TiIrCoGe (I-4m2) by r²SCAN+rVV10 -> theoretical band gap E_g 0.00 eV